Simulation summary

* La2O2Te in P63/mmc, No. 194: r²SCAN phonon entropy Sph(50 K) 16.5 J/(mol K), phonon entropy Sph(100 K) 52.5 J/(mol K), phonon entropy Sph(200 K) 113.0 J/(mol K), phonon entropy Sph(298 K) 156.5 J/(mol K), phonon entropy Sph(600 K) 239.0 J/(mol K), phonon entropy Sph(1000 K) 302.0 J/(mol K)
* Ba2Pd6SbTe in C2/m, No. 12: r²SCAN E_above_hull 106 meV per atom, E_coh 4.05 eV atom⁻¹, N(EF) 0.33 per eV per atom, γ_band 7.8 mJ/(mol K²), ρ 8.03 g cm⁻³, formation energy with SOC -0.697 eV atom⁻¹
* Li2SO4·H2O in P21, No. 4: r²SCAN isochoric heat capacity CV at T = 50 K 26 J/(mol K), isochoric heat capacity CV at T = 100 K 59 J/(mol K), isochoric heat capacity CV at T = 200 K 111 J/(mol K), isochoric heat capacity CV at T = 298 K 146 J/(mol K), isochoric heat capacity CV at T = 600 K 198 J/(mol K), isochoric heat capacity CV at T = 1000 K 220 J/(mol K) [experiment: heat capacity = 36.11 cal/(mol K) for Li2SO4(H2O) (298 K)]
* NiAuSnSb in P3m1, (11-20) surface, 4.1 Å film: PBEsol+DMFT electronic specific heat coefficient Cel/T 5.544 mJ/(mol K²)
* amorphous Zr80B20: r²SCAN (remark: a learned potential made the glass) phonon contribution to the entropy at 300 K 3.98 k_B per atom, zero-point vibrational energy (ZPVE) 37.3 meV per atom
* Zr5H8 in I4/m, No. 87, element: H: r2SCAN, harmonic, at constant volume lattice specific heat at 298 K in the harmonic approximation (r2SCAN) 142 J/(mol K)
* Ba5SrAu3 in P2/m, No. 10: r²SCAN E_above_hull 0.0 meV per atom, E_coh 3.04 eV atom⁻¹, N(EF) 0.76 per eV per atom, γ_band 16.20 mJ/(mol K²), ρ 5.25 g cm⁻³, formation energy with SOC -0.566 eV atom⁻¹
* Ca2ZnAl7 in P-4m2: r²SCAN E_above_hull 29 meV per atom, E_coh 3.32 eV atom⁻¹, N(EF) 0.22 per eV per atom, γ_band 5.2 mJ/(mol K²), ρ 2.70 g cm⁻³
* Sr2Zn4InGe3 in P-4m2, No. 115: r²SCAN E_above_hull 2 meV per atom, E_coh 2.77 eV atom⁻¹, N(EF) 0.21 per eV per atom, γ_band 4.9 mJ/(mol K²), ρ 6.10 g cm⁻³
* Ca2AgGa3 in Fmmm, No. 69: r²SCAN E_above_hull 29 meV per atom, E_coh 3.10 eV atom⁻¹, N(EF) 0.41 per eV per atom, γ_band 5.88 mJ/(mol K²), ρ 5.03 g cm⁻³
* Cu9Ag in P4/mmm: r²SCAN E_above_hull 42 meV per atom, E_coh 3.75 eV atom⁻¹, N(EF) 0.28 per eV per atom, γ_band 6.7 mJ/(mol K²), ρ 9.36 g cm⁻³
* Sc4P3Se in Pm-3m: PET-OMAD-S (machine-learned potential) lowest zone-centre optic mode frequency (negative when imaginary) 118.3 cm^-1, mean linear thermal expansivity at 300 K 12.73 10⁻⁶/K, Gruneisen gamma at 300 K 1.755, heat capacity at 300 K under constant pressure 182.40 J/(mol K), entropy S at T = 298.15 K 197.92 J/(mol K)
* Sn2WMoS8 in P3m1: PBEsol+DMFT electronic specific heat coefficient Cel/T 1.49 mJ/(mol K²)
* BaRuP in P4/nmm, (101) surface, 11.2 Å film: PBEsol+DMFT electronic specific heat coefficient Cel/T 8.997 mJ/(mol K²)
* TiTa3Si2 in Fmm2, No. 42, (001)-plane biaxial strain: +1%: PBEsol+DMFT electronic specific heat coefficient Cel/T 9.534 mJ/(mol K²)
* K3Cu2InF9 in C2/m, No. 12: r2SCAN+U E_above_hull 54 meV per atom, N(EF) 0.05 per eV per atom, γ_band 1.6 mJ/(mol K²), ρ 4.05 g cm⁻³
* Co3Ni in P4/mmm, No. 123: PBEsol+DMFT electronic specific heat coefficient Cel/T 51.80 mJ/(mol K²)
* KPd2 in Fd-3m, No. 227: r2SCAN, harmonic band-edge frequency ratio f_upper/f_lower of the first phononic bandgap calculated with r2SCAN (1 if no gap exists) 1, r2SCAN zero-point vibrational energy 23.6 meV per atom, r²SCAN-calculated S_vib at 298 K 117.0 J/(mol K)
* Mn3RhTe8 in R-3m, No. 166: r2SCAN+rVV10 E_above_hull 36 meV per atom, E_coh 3.41 eV atom⁻¹, N(EF) 0.38 per eV per atom, γ_band 10.8 mJ/(mol K²), ρ 6.70 g cm⁻³, formation energy with SOC -0.395 eV atom⁻¹
* Sr2Cu4AgAs3 in P-4m2, No. 115: r²SCAN E_above_hull 56 meV per atom, E_coh 3.60 eV atom⁻¹, N(EF) 0.25 per eV per atom, γ_band 6.0 mJ/(mol K²), ρ 6.75 g cm⁻³
* GaTe in R-3m, No. 166: r2SCAN+rVV10 phonon entropy Sph(50 K) 14.6 J/(mol K), phonon entropy Sph(100 K) 34.4 J/(mol K), phonon entropy Sph(200 K) 63.0 J/(mol K), phonon entropy Sph(298 K) 81.6 J/(mol K), phonon entropy Sph(600 K) 115.6 J/(mol K), phonon entropy Sph(1000 K) 141.0 J/(mol K) [experiment: GaTe (C2/m): standard entropy = 85.4 J/(mol K) (298 K, calorimetry)]
* La2GaAl5 in Amm2: r²SCAN E_above_hull 15 meV per atom, E_coh 4.10 eV atom⁻¹, N(EF) 0.32 per eV per atom, γ_band 6.08 mJ/(mol K²), ρ 4.49 g cm⁻³
* FeIr4Zn2Ge in P4/mmm: r²SCAN E_above_hull 7 meV per atom, E_coh 5.26 eV atom⁻¹, N(EF) 0.17 per eV per atom, γ_band 3.20 mJ/(mol K²), ρ 15.72 g cm⁻³, formation energy with SOC -0.234 eV atom⁻¹
* CSi7 in Pmm2, No. 25: r²SCAN lowest zone-centre optic mode frequency (negative when imaginary) 139.4 cm^-1, mean linear thermal expansivity at 300 K 3.288 10⁻⁶/K, Gruneisen gamma at 300 K 0.603, heat capacity at 300 K under constant pressure 150.32 J/(mol K), entropy S at T = 298.15 K 132.56 J/(mol K)
* ZnMnAsO6 in P-31c, No. 163: r2SCAN+U E_above_hull 101 meV per atom, N(EF) 0.42 per eV per atom, γ_band 8.82 mJ/(mol K²), ρ 5.44 g cm⁻³
* Ni2ZrS4 in I41/a, No. 88: PET-MAD, harmonic, at constant volume, on a structure that the potential relaxed and DFT didn't harmonic heat capacity at 298 K by a learned potential 152.6 J/(mol K)
* Cs2RbTl2Br7 in I4/mmm, No. 139: r2SCAN+rVV10 E_above_hull 52 meV per atom, E_coh 2.82 eV atom⁻¹, N(EF) 0.19 per eV per atom, γ_band 5.3 mJ/(mol K²), ρ 4.63 g cm⁻³, formation energy with SOC -1.345 eV atom⁻¹
* Fe3As in Pm-3n: PBEsol+DMFT electronic specific heat coefficient Cel/T 81.96 mJ/(mol K²)
* K2CrSb2S6 in C2/m, No. 12: r2SCAN+rVV10 E_above_hull 59 meV per atom, E_coh 3.52 eV atom⁻¹, N(EF) 0.33 per eV per atom, γ_band 8.7 mJ/(mol K²), ρ 3.43 g cm⁻³, formation energy with SOC -0.815 eV atom⁻¹
* PtCu4Zn3 in Pmma, No. 51: r²SCAN E_above_hull 57 meV per atom, E_coh 3.39 eV atom⁻¹, N(EF) 0.28 per eV per atom, γ_band 5.36 mJ/(mol K²), ρ 10.52 g cm⁻³, formation energy with SOC -0.174 eV atom⁻¹
* SiLaOxNy glass (Si:La = 61:39, O:N = 80:20): r2SCAN+rVV10 (remark: a learned potential made the glass) phonon contribution to the entropy at 300 K 2.14 k_B per atom, zero-point vibrational energy (ZPVE) 86.1 meV per atom
* Ca2Ni3Cu in R-3m, No. 166: r²SCAN E_above_hull 5 meV per atom, E_coh 3.78 eV atom⁻¹, N(EF) 0.71 per eV per atom, γ_band 10.08 mJ/(mol K²), ρ 5.74 g cm⁻³